First-principles data

BaSrGe (Pnma) by r2SCAN with spin–orbit coupling (remark: The undoped crystal's own electrons and holes change the coefficient by 10 μV/K or more up to 10¹⁸ per cm³ at 300 K, up to 10¹⁹ at 600 K and up to 10²⁰ at 900 K, and the second set's often at heavier doping and lower temperature too. Those values, of which some even have their sign reversed, hang on the gap, and on giving electrons and holes the same relaxation time. r2SCAN usually makes a gap too narrow. HSE06 gives these bands a gap of 0.36 eV) => intrinsic thermopower at 300 K -40 μV/K, intrinsic thermopower at 600 K -31 μV/K, intrinsic thermopower at 900 K -52 μV/K
ScInS2 (R3m) by HSE06 with spin–orbit coupling => intrinsic thermopower at 600 K 119 μV/K, intrinsic thermopower at 900 K 114 μV/K
Cu2In2SiS6 (Cc) by r2SCAN with spin–orbit coupling (remark: The undoped crystal's own electrons and holes change the coefficient by 10 μV/K or more up to 10¹⁸ per cm³ at 600 K and up to 10¹⁹ at 900 K, and the second set's often at heavier doping and lower temperature too. Those values, of which some even have their sign reversed, hang on the gap, and on giving electrons and holes the same relaxation time. r2SCAN usually makes a gap too narrow. HSE06 gives these bands a gap of 1.69 eV) => Seebeck coefficient S of the undoped material in its most conductive direction at 600 K -614 μV/K, Seebeck coefficient S of the undoped material in its most conductive direction at 900 K -422 μV/K, intrinsic S at T = 600 K along the principal axis with the second-largest σ -492 μV/K, intrinsic S at T = 900 K along the principal axis with the second-largest σ -400 μV/K, 600 K undoped thermopower along the axis of third-highest σ -570 μV/K, 900 K undoped thermopower along the axis of third-highest σ -347 μV/K
B2 RhAl by HSE06 with spin–orbit coupling => intrinsic thermopower at 300 K -3 μV/K, intrinsic thermopower at 600 K -6 μV/K, intrinsic thermopower at 900 K -9 μV/K
RbAu(SeO4)2 (C2/m) by r2SCAN with spin–orbit coupling (remark: The holes are so heavy that they may hop rather than move in bands, which the calculation assumes) => intrinsic thermopower at 900 K -624 μV/K
WTe2 (P-6m2) by r2SCAN with spin–orbit coupling (remark: The undoped crystal's own electrons and holes change the coefficient by 10 μV/K or more up to 10¹⁹ per cm³ at 900 K, and the second set's often at heavier doping and lower temperature too. Those values hang on the gap, and on giving electrons and holes the same relaxation time. r2SCAN usually makes a gap too narrow. HSE06 gives these bands a gap of 0.97 eV) => intrinsic thermopower at 600 K -92 μV/K, intrinsic thermopower at 900 K -112 μV/K
TbRhSi3 (I4mm) by r2SCAN with spin–orbit coupling (remark: The undoped crystal's own electrons and holes change the coefficient by 10 μV/K or more up to 10²¹ per cm³ at 300 K, up to 10²¹ at 600 K and up to 10²¹ at 900 K, and the second set's often at heavier doping and lower temperature too. Those values hang on the overlap, and on giving electrons and holes the same relaxation time. In the DFT code and without spin-orbit coupling, HSE06 gives these bands no gap) => Sa (undoped, 300 K) 2 μV/K, Sa (undoped, 600 K) 2 μV/K, Sa (undoped, 900 K) 1 μV/K, intrinsic Seebeck coefficient along the c axis at 300 K 6 μV/K, intrinsic Seebeck coefficient along the c axis at 600 K 12 μV/K, intrinsic Seebeck coefficient along the c axis at 900 K 17 μV/K
ordered AgIn0.5Ga0.5S2 (I-4) by r2SCAN with spin–orbit coupling (remark: The undoped crystal's own electrons and holes change the coefficient by 10 μV/K or more up to 10¹⁸ per cm³ at 900 K, and the second set's often at heavier doping and lower temperature too. Those values hang on the gap, and on giving electrons and holes the same relaxation time. r2SCAN usually makes a gap too narrow. HSE06 gives these bands a gap of 1.83 eV) => intrinsic thermopower at 600 K -752 μV/K, intrinsic thermopower at 900 K -512 μV/K